Ti₃TaN₄ (space group Pm3̄m); PBEsol + spin-orbit coupling; superconducting gap: 2.8 meV; gap spread: 40 %; London penetration depth: 32 nm; coherence length: 31 nm; Sommerfeld coefficient with phonon enhancement: 15 mJ/(K² mol of formula units); states of both spins at Fermi level: 0.42 per eV per atom
Hf3AlN (space group Cmcm); r²SCAN; superconducting gap: 0.044 meV; London penetration depth: 59 nm; coherence length: 1600 nm; Sommerfeld coefficient with phonon enhancement: 7.7 mJ/(K² mol of formula units); states of both spins at Fermi level: 0.47 per eV per atom; plasma energy: 3.9 eV
Pt2Mo-type VNi₂ (space group Immm); r²SCAN; superconducting gap: 0.040 meV; London penetration depth: 43 nm; coherence length: 1500 nm; Sommerfeld coefficient with phonon enhancement: 7.9 mJ/(K² mol of formula units); states of both spins at Fermi level: 0.81 per eV per atom; plasma energy: 5.4 eV
ZnAl (space group R3̄m); r²SCAN; superconducting gap: 0.074 meV; London penetration depth: 23 nm; coherence length: 2900 nm; Sommerfeld coefficient with phonon enhancement: 2.0 mJ/(K² mol of formula units); states of both spins at Fermi level: 0.29 per eV per atom; plasma energy: 10.4 eV
NbSn2 (space group Fddd); r²SCAN; superconducting gap: 1.2 meV; gap spread: 88 %; London penetration depth: 93 nm; coherence length: 32 nm; Sommerfeld coefficient with phonon enhancement: 8.8 mJ/(K² mol of formula units); states of both spins at Fermi level: 0.52 per eV per atom
SrRh₆As₄ (space group P6̄m2); r²SCAN; superconducting gap: 0.093 meV; London penetration depth: 76 nm; coherence length: 550 nm; Sommerfeld coefficient with phonon enhancement: 17 mJ/(K² mol of formula units); states of both spins at Fermi level: 0.46 per eV per atom; plasma energy: 3.1 eV
cubic Laves phase LuIr₂; r²SCAN; superconducting gap: 0.046 meV; London penetration depth: 86 nm; coherence length: 940 nm; Sommerfeld coefficient with phonon enhancement: 5.9 mJ/(K² mol of formula units); states of both spins at Fermi level: 0.59 per eV per atom; plasma energy: 2.7 eV
BaNi₂Al₉ (space group P6/mmm); r²SCAN; superconducting gap: 0.068 meV; London penetration depth: 58 nm; coherence length: 1300 nm; Sommerfeld coefficient with phonon enhancement: 13 mJ/(K² mol of formula units); states of both spins at Fermi level: 0.34 per eV per atom; plasma energy: 4.1 eV
ZrPtGa (space group P-62c); r²SCAN; superconducting gap: 0.16 meV; gap spread: 22 %; London penetration depth: 130 nm; coherence length: 210 nm; Sommerfeld coefficient with phonon enhancement: 4.1 mJ/(K² mol of formula units); states of both spins at Fermi level: 0.38 per eV per atom
Ba₄PtGa₃ (space group Pmm2); r²SCAN; superconducting gap: 0.86 meV; gap spread: 27 %; London penetration depth: 120 nm; coherence length: 32 nm; Sommerfeld coefficient with phonon enhancement: 38 mJ/(K² mol of formula units); states of both spins at Fermi level: 0.97 per eV per atom
Hf3Si2 (space group P4/mbm); r²SCAN; superconducting gap: 0.051 meV; London penetration depth: 66 nm; coherence length: 1100 nm; Sommerfeld coefficient with phonon enhancement: 11 mJ/(K² mol of formula units); states of both spins at Fermi level: 0.66 per eV per atom; plasma energy: 3.6 eV
CsCl-type YCu; r²SCAN; superconducting gap: 0.044 meV; London penetration depth: 44 nm; coherence length: 2200 nm; Sommerfeld coefficient with phonon enhancement: 3.6 mJ/(K² mol of formula units); states of both spins at Fermi level: 0.53 per eV per atom; plasma energy: 5.4 eV
In₂BiTe (space group R3̄m); PBEsol + spin-orbit coupling; superconducting gap: 0.43 meV; gap spread: 17 %; London penetration depth: 47 nm; coherence length: 230 nm; Sommerfeld coefficient with phonon enhancement: 8.3 mJ/(K² mol of formula units); states of both spins at Fermi level: 0.49 per eV per atom
C15 NbCr₂ (space group Fd3̄m); r²SCAN; superconducting gap: 2.1 meV; gap spread: 24 %; London penetration depth: 68 nm; coherence length: 14 nm; Sommerfeld coefficient with phonon enhancement: 16 mJ/(K² mol of formula units); states of both spins at Fermi level: 1.13 per eV per atom
Y₂RuAl₄Ge₂ (space group I4/mmm); r²SCAN; superconducting gap: 0.058 meV; London penetration depth: 68 nm; coherence length: 1200 nm; Sommerfeld coefficient with phonon enhancement: 11 mJ/(K² mol of formula units); states of both spins at Fermi level: 0.36 per eV per atom; plasma energy: 3.4 eV
La₃Te₂S (space group P3̄m1); PBEsol + spin-orbit coupling; superconducting gap: 0.017 meV; London penetration depth: 61 nm; coherence length: 4300 nm; Sommerfeld coefficient with phonon enhancement: 13 mJ/(K² mol of formula units); states of both spins at Fermi level: 0.69 per eV per atom; plasma energy: 3.8 eV
La3MgIn2 (space group P-3m1); r²SCAN; superconducting gap: 0.047 meV; London penetration depth: 110 nm; coherence length: 810 nm; Sommerfeld coefficient with phonon enhancement: 16 mJ/(K² mol of formula units); states of both spins at Fermi level: 0.76 per eV per atom; plasma energy: 2.1 eV
La3V2N6 (space group I4/mmm); r²SCAN; superconducting gap: 0.34 meV; gap spread: 62 %; London penetration depth: 93 nm; coherence length: 140 nm; Sommerfeld coefficient with phonon enhancement: 13 mJ/(K² mol of formula units); states of both spins at Fermi level: 0.32 per eV per atom
Hf₂ZrN₂ (space group R3̄m); PBEsol + spin-orbit coupling; superconducting gap: 0.020 meV; London penetration depth: 78 nm; coherence length: 3000 nm; Sommerfeld coefficient with phonon enhancement: 4.9 mJ/(K² mol of formula units); states of both spins at Fermi level: 0.31 per eV per atom; plasma energy: 2.9 eV